- AlO₄Ta [Cmc2₁, No. 36]: GGA-PBE unit cell volume 294.1 Å³, number of atoms in the cell 24
- tetragonal KN3 [I4/mcm]: r²SCAN unit cell volume (Z = 4) 261.1 Å³
- C₂N₂NiS₂ [C2/m, No. 12]: LDA+U unit cell volume (Z = 2) 205.8 Å³
- MoNbW₂ [P-1, No. 2]: r2SCAN+SOC unit cell volume 130.1 Å³, number of atoms in the cell 8, volume per atom 16.27 Å³
- BiCuS₂ [Pnma, No. 62]: GGA-PBEsol unit cell volume 339.1 Å³, number of formula units Z 4
- CaMg2NiSe4 [Fmmm]: GGA-PBEsol (remark: doubtful: it relaxed to a cell whose proportions differ from the given one's by over 8%) unit cell volume (Z = 4) 648.6 Å³
- Al₅Se₈ [F-43m, No. 216]: r2SCAN+rVV10 unit cell volume (52 atoms) 1124 Å³
- FNS [P-42₁c, No. 114]: r2SCAN+rVV10 unit cell volume 339.1 Å³, number of atoms in the cell 24
- MoFe2Ni [P4/mmm]: r²SCAN unit cell volume (4 atoms) 47.84 Å³
- MoP [Fm-3m]: vdW-DF-cx unit cell volume 118.9 Å³, number of atoms in the cell 8, volume per atom 14.86 Å³
- Al₃N₄Y [Cm, No. 8]: HSE unit cell volume 194.6 Å³, number of atoms in the cell 16
- Ni₄Sn₁₃Y₃ [Pm-3n, No. 223]: r2SCAN+U unit cell volume 874.8 Å³, number of atoms in the cell 40
- Ag₂F₆Si [C2/m, No. 12]: r2SCAN+rVV10 unit cell volume 221.8 Å³, number of atoms in the cell 18
- Co3Cu [C2/m]: EAM (force field) unit cell volume 90.37 Å³, number of atoms in the cell 8
- Mg₂SSeTe₂Zn₂ [Pm, No. 6]: r²SCAN unit cell volume 214.1 Å³, number of formula units Z 1
- AlInMgO₄ [C2/m, No. 12]: r2SCAN+rVV10 unit cell volume (28 atoms) 308.8 Å³